With PET-OMat-S (machine-learned potential), we obtain for tetragonal CuTlS₂ [P4̄m2] a conventional cell volume (Z = 1) of 91.80 Å³ and a volume per atom of 22.95 Å³.
With r2SCAN, we obtain for orthorhombic Co₂CuGe₂ [Pmma] a conventional cell volume of 125.9 Å³, a number of atoms in the cell of 10 and a volume per atom of 12.59 Å³.
With r²SCAN+rVV10, we obtain for tetragonal AgCuZnGeTe₄ [I4̄] a unit-cell volume (16 atoms) of 454.7 Å³ and a volume per atom of 28.42 Å³.
Calculations on hexagonal Ca₃SeTe₂ [P6̄m2] with PET-OMat-S (machine-learned potential) yield a unit cell volume of 185.8 Å³ and a number of atoms in the cell of 6.